1. Be₃₅WSe₃₆ [P3m1]: r2SCAN magnetic moment 0.00 μB/formula unit
2. Sm₂PdGeRu₂O₁₂ [P312]: r2SCAN+rVV10 (remark: 4f moments left out) magnetic moment 0.00 μB/formula unit
3. Ni₇S₁₆ [R3̄]: r2SCAN (remark: the magnetic order is undecided) total spin moment 1.99 μB/formula unit
4. Pd₃FeCu₂ [P4/mmm]: MS-B86bl magnetic moment 3.92 μB per formula unit
5. GaAl₂As₃ [I4̄m2]: r2SCAN+rVV10 total magnetic moment 0.00 μB per formula unit
6. K₂Ge₂Si₂O₇ [P3̄m1]: r2SCAN+rVV10 total magnetic moment 0.00 μB/formula unit
7. V2Mn5Co2Ga3 [Immm]: r2SCAN total magnetic moment 2.31 μB per formula unit
8. bilayer ruthenate Ca₃Ru₂O₇: r2SCAN (remark: the magnetic order is undecided) total magnetic moment per formula unit 4.00 Bohr magnetons
9. CrPd₂Ag [P4/mmm]: OFR2 (remark: other calculations of this phase find no net moment) total spin moment 3.53 μB/formula unit
10. Pd₅GaAl₂ [Cmmm]: r2SCAN magnetic moment per formula unit 0.00 μB
11. NbTe₂ [P6₃/mmc]: r2SCAN+rVV10 (remark: the magnetic order is undecided) magnetic moment per formula unit 0.9 μB
12. KNpS₂ [R3̄m]: r2SCAN+rVV10 total spin moment 4.0 μB per formula unit
13. ZrNb₇ [Im3̄m]: r2SCAN magnetic moment 0.00 μB/formula unit
14. HgZn2F6 [Pnma]: r2SCAN+rVV10 total magnetic moment 0.00 μB per formula unit
15. Rh₂UO₆ [P4₂/mnm]: r2SCAN total magnetic moment per formula unit 0.00 μB
16. Mn₄Al₃C₂ [P4/mmm]: PBE (remark: another spin order may be lower) net magnetic moment 2.01 μB per formula unit